DFT results

Calculations on sodium orthoantimonate (I$\bar{4}$3m) with PBEsol yield a unit cell volume (Z = 2) of 216.4 Å³.
With PET-OMAD-S (machine-learned potential), we obtain for GaAlRe2Si2 (I-4m2, no. 119) a unit cell volume (48 atoms) of 647.3 Å³.
With LDA, we obtain for InTe (Fm-3m) a unit cell volume (Z = 4) of 227.7 Å³ and a volume per atom of 28.46 Å³.
Calculations on NaLiCa$_2$In$_2$F$_{12}$ (P3) with r2SCAN yield a unit cell volume of 202.8 Å³, a number of atoms in the cell of 18 and a volume per atom of 11.27 Å³.
Calculations on PbSbAsO$_6$ (P312) with PBEsol yield a unit cell volume of 123.2 Å³ and a number of atoms in the cell of 9.
Calculations on SrCa2Ti2O7 (I4/mmm) with r2SCAN yield a unit cell volume of 293.3 Å³ and a number of atoms in the cell of 24.
Calculations on spinel nickel indium sulfide with r2SCAN (remark: doubtful) yield a unit cell volume of 1160 Å³, a number of atoms in the cell of 56 and a volume per atom of 20.72 Å³.
With r2SCAN, we obtain for La$_2$ScAl$_3$O$_9$ (Cmmm) a unit cell volume (30 atoms) of 311.1 Å³.
Calculations on NaCa$_2$Zn$_2$Ga$_9$ (Immm) with r2SCAN yield a unit cell volume (28 atoms) of 530.3 Å³.
Calculations on BeAl2Si3O10 (P-1) with r2SCAN yield a unit cell volume (32 atoms) of 277.4 Å³.
With RPBE, we obtain for ε-dititanium nitride a unit cell volume of 76.32 Å³ and a number of formula units Z of 2.
With HSEsol, we obtain for Mn2Pd3Cu (P4/mmm) (remark: doubtful: it relaxed to a cell whose proportions differ from the given one's by over 8%) a unit cell volume (Z = 1) of 85.50 Å³.